{"compound": "(201)-oriented La8BiSc7O24 surface", "space_group": "#2", "method": "r2SCAN", "surface energy σ [J/m²]": 1.03}
{"compound": "Sr3Al2SnSi", "space_group": "#44", "method": "r2SCAN", "shear modulus [GPa]": 30.8, "Young's modulus (Y) [GPa]": 74.3, "Poisson's ratio": 0.21, "crystallographic density Dx [g/cm3]": 3.67, "inverse volume compressibility [GPa]": 41.9, "elastic anisotropy (universal index)": 0.18}
{"compound": "β-lanthanum scandium borate", "space_group": "#155", "method": "r2SCAN", "compression modulus [GPa]": 160}
{"compound": "HfMn2Co2Zn", "space_group": "P-4m2", "system": "2 + 2 superlattice", "method": "HSE03", "density of states within about 0.4 eV of the Fermi energy [states/eV per atom]": 0.521, "spin polarization near the Fermi level [%]": -26.16, "highest spin magnetic moment among all atomic sites [μB]": 3.710}
{"compound": "Cu2O", "space_group": "Cmcm", "system": "holes", "method": "HSE06 + spin-orbit coupling", "S at carrier concentration 1e+18 cm⁻³ and T = 600 K [uV/K]": 774, "S at carrier concentration 1e+19 cm⁻³ and T = 600 K [uV/K]": 576, "S at carrier concentration 1e+20 cm⁻³ and T = 600 K [uV/K]": 380, "S at carrier concentration 1e+21 cm⁻³ and T = 600 K [uV/K]": 193}
{"compound": "sodium zinc orthosilicate (Na2ZnSiO4)", "space_group": "#33", "method": "r2SCAN", "clamped-ion dielectric permittivity ε(∞)": 2.63, "ionic dielectric constant": 4.84, "refractive index n": 1.62, "birefringence δ": 0.017, "normal-incidence reflectance below the band gap": 0.056, "electronic polarizability volume [Å³ per formula unit]": 8.42}
{"compound": "La2MgPd3Zn4", "space_group": "#115", "method": "r2SCAN", "shear modulus [GPa]": 23.6, "Young's modulus (Y) [GPa]": 64.8, "Poisson's ratio": 0.37, "crystallographic density Dx [g/cm3]": 7.37, "inverse volume compressibility [GPa]": 83.3, "elastic anisotropy (universal index)": 0.43}
{"compound": "CoInTeO6", "space_group": "#149", "method": "r²SCAN+U", "phonon free energy at 50 K [meV per atom]": 78, "phonon free energy at 100 K [meV per atom]": 77, "phonon free energy at 200 K [meV per atom]": 71, "phonon free energy at 298 K [meV per atom]": 58, "phonon free energy at 600 K [meV per atom]": -15, "phonon free energy at 1000 K [meV per atom]": -166}
{"compound": "CrHfCN", "space_group": "#8", "system": "vanadium atom occupying a Cr lattice site, substitution level 1/8", "method": "PBEsol+DMFT", "largest screened d-shell local moment in the paramagnetic phase [μB]": 2.582, "maximum equal-time d-shell moment [μB]": 2.938}
{"compound": "Sr3Pd7Pt2", "space_group": "#166", "method": "r2SCAN", "formation energy per atom [eV per atom]": -0.55}
{"compound": "BaYCuS3", "space_group": "#63", "method": "r2SCAN", "energy above the convex hull [meV per atom]": 0.0, "crystal binding energy relative to isolated atoms [eV per atom]": 5.14, "crystallographic density Dx [g/cm3]": 4.61}
{"compound": "Sr2YCu2MnO7", "space_group": "#46", "method": "r²SCAN+U and PBEsol+U", "remark": "signs depend on the cell's orientation", "piezoelectric coefficient e15 [C/m2]": -0.12, "piezoelectric coefficient e24 [C/m2]": -0.11, "piezoelectric coefficient e31 [C/m2]": -0.40, "piezoelectric coefficient e32 [C/m2]": 0.10, "piezoelectric coefficient e33 [C/m2]": 0.05}